Simulation summary

formula  symmetry  functional  bare plasma frequency ω$_{pl}$ [eV]  rms Fermi velocity ⟨v_F²⟩^(1/2) [×10⁵ m/s]  ρλ [×10⁻¹⁶ Ω m²]  ħω_p,min [eV]  maximum plasma energy ħω_p [eV]  resistivity scaling figure of merit ρλ for the best axis [×10⁻¹⁶ Ω m²]
La6CoIn2N  P-1  r²SCAN  1.63  2.36  46.8  1.46  1.73  42.1
Ga$_{4}$In$_{3}$Mg$_{2}$  C2/c, no. 15  r²SCAN  5.75  8.64  13.9  5.21  6.58  11.0
BiNi$_{3}$La$_{3}$  P6$_{3}$/m, no. 176  r²SCAN  2.54  3.51  28.1  1.49  3.86  12.6
Ni$_{14}$FeTi  P4/mmm, no. 123  r²SCAN  3.75  2.28  11.0  3.10  4.04  10.1
In$_{2}$CoSc$_{3}$Y$_{3}$  P$\bar{6}$2m, no. 189  r²SCAN  2.70  3.29  25.1  1.82  3.90  13.5
La2ZnGe3  Pmm2  r²SCAN  3.21  5.46  27.3  2.49  3.59  23.4
MgLaSi  I4/mmm, no. 139  r²SCAN  1.90  2.99  45.1  1.80  1.95  44.4
Zn$_{4}$Cu  Cm, no. 8  r²SCAN  7.43  11.7  11.0  6.38  8.42  8.76